{"compound": "hafnium cobalt nitride Hf2CoN", "space_group": "Cmcm, no. 63", "method": "TM", "cell volume (16 atoms) [Å³]": 217.5}
{"compound": "LaScO3", "space_group": "P3m1", "method": "LDA", "unit-cell volume (5 atoms) [Å³]": 65.80}
{"compound": "rock-salt ZnO", "space_group": "Fm-3m", "method": "PBE", "volume of the unit cell [Å³]": 81.18, "number of formula units Z": 4, "volume per atom [Å³]": 10.15}
{"compound": "PbBaRaTeO6", "space_group": "R3, no. 146", "method": "HSE06", "volume of the conventional unit cell (hexagonal axes, 30 atoms) [Å³]": 519.3}
{"compound": "rhombohedral BN", "method": "vdW-DF2", "cell volume V (hexagonal axes, Z = 3) [Å³]": 57.33}
{"compound": "lanthanum manganese silicide LaMnSi", "space_group": "P4/nmm, no. 129", "method": "r2SCAN", "unit-cell volume (Z = 2) [Å³]": 133.1}
{"compound": "SnCN2", "space_group": "R-3m", "method": "MACE-MPA-0 (machine-learned potential)", "volume of the conventional unit cell (hexagonal axes) [Å³]": 201.0, "number of atoms in the cell": 12}
{"compound": "lithium cobalt phosphide LiCo6P4", "space_group": "P-6m2, no. 187", "method": "PBE", "unit cell volume (Z = 1) [Å³]": 123.1}
{"compound": "alpha-WO3", "space_group": "P4/nmm, no. 129", "method": "PBE", "cell volume V [Å³]": 112.8, "number of formula units Z": 2, "volume per atom [Å³]": 14.10}
{"compound": "intermetallic WNi8", "space_group": "I4/mmm, no. 139", "method": "BEEF-vdW", "unit-cell volume [Å³]": 206.7, "number of formula units Z": 2}
{"compound": "lead tin oxide PbSnO2", "space_group": "P4/nmm, no. 129", "method": "rev-vdW-DF2", "unit-cell volume [Å³]": 154.4, "number of formula units Z": 2, "volume per atom [Å³]": 19.31}
{"compound": "intermetallic ScNi4Cu", "space_group": "F-43m, no. 216", "method": "HISS", "cell volume (24 atoms) [Å³]": 293.0}
{"compound": "GeSi2C2Sn", "space_group": "Cm", "method": "PET-OMAD-S (machine-learned potential)", "cell volume V (12 atoms) [Å³]": 180.0, "volume per atom [Å³]": 15.00}
{"compound": "CsCuH2", "space_group": "C2/c", "method": "r2SCAN", "conventional cell volume [Å³]": 312.0, "number of formula units Z": 4}
{"compound": "Cs2OHBr", "space_group": "P2_1/m, no. 11", "method": "r2SCAN+rVV10", "cell volume (10 atoms) [Å³]": 296.5, "volume per atom [Å³]": 29.65}
{"compound": "zirconium nickel silicide Zr3Ni4Si2", "space_group": "P-62m, no. 189", "method": "r2SCAN+rVV10", "cell volume (9 atoms) [Å³]": 131.5, "volume per atom [Å³]": 14.61}